DFT results

crystal; symmetry; case; method; remark; result
Co3Ga2La; P6/mmm; -; r²SCAN+DMFT at 600 K with a fixed double counting, paramagnetic, with an assumed rate for phonons; with mostly assumed scattering; ρ_DMFT(600 K) 61 micro-ohm cm
AlC3Y3; Pmma; -; r²SCAN + spin-orbit coupling; The undoped crystal's own electrons and holes change the coefficient by 10 μV/K or more up to 10²¹ per cm³ at 300 K, up to 10²¹ at 600 K and up to 10²¹ at 900 K, and the second set's often at heavier doping and lower temperature too. Those values, of which some even have their sign reversed, hang on the overlap, and on giving electrons and holes the same relaxation time. r2SCAN can close a real gap. HSE06 gives these bands no gap; "intrinsic conductivity per unit relaxation time (σ/τ) at T = 300 K 220 ×10¹⁸ per Ω m s; intrinsic conductivity per unit relaxation time (σ/τ) at T = 600 K 220 ×10¹⁸ per Ω m s; intrinsic conductivity per unit relaxation time (σ/τ) at T = 900 K 210 ×10¹⁸ per Ω m s"
Sb2Se2Te; R-3m; S substituting for Se, 1 in 14; r²SCAN; doubtful: it includes the strain energy of another functional's geometry; ΔE_sub 0.12 eV
wurtzite ZnTe; P63mc; +3% biaxial strain in the (11-20) plane, other dimensions held; HSE06; -; lowest q = 0 optical phonon frequency ν_opt (minus sign if imaginary) 46.18 1/cm
Al8Fe4Th; I4/mmm; -; time-dependent r²SCAN; -; main EELS peak energy (TDDFT) 17.2 eV
CaScPd2; P4/mmm; -; r²SCAN; -; "Sc 3d orbital occupancy per atom 1.8; occupied Sc 3d band centre relative to EF -2.48 eV; Pd 4d orbital occupancy per atom 9.5; occupied Pd 4d band centre relative to EF -3.31 eV"
Se2Te; R-3m; antimony substitutional on tellurium; r²SCAN+rVV10 with HSE06 band edges; further charges may be stable; "ZPL energy for hole capture by the -1 charge state 0.25 eV; relaxation energy E_rel (hole capture, initial charge -1) 0.16 eV; average phonon energy for hole capture in charge state -1 15 meV; Huang–Rhys factor (lower bound) for hole capture in the -1 charge state 10.4; classical hole capture barrier (q = -1) 0.01 eV"
Ba2MgS5Zr; Cmc21; -; r²SCAN+rVV10; -; "shear modulus G 26.2 GPa; Young modulus 66.5 GPa; Poisson's coefficient ν 0.27; mass per unit volume 4.02 g cm⁻³; inverse volume compressibility 46.9 GPa; universal elastic anisotropy (AU) 0.50"